Simulation summary

Task: estimate the r2SCAN+rVV10 result for Sn2YLuBaSe (space group I-4m2).
Answer: volume of the conventional unit cell (24 atoms) 699.4 Å³

Task: estimate the PET-OMAD-S (machine-learned potential) result for NbB2 (niobium diboride) (space group P63/mmc).
Answer: volume of the conventional unit cell (Z = 4) 116.5 Å³

Q: What does DFT (r2SCAN) give for Ba5Ge3 (space group P4/ncc)?
A: The conventional cell volume is 1223 Å³ and the number of atoms in the cell is 32.

Task: estimate the r2SCAN+rVV10 result for Al3Pt (space group Pnma).
Answer: unit cell volume 259.2 Å³, number of formula units Z 4 and volume per atom 16.20 Å³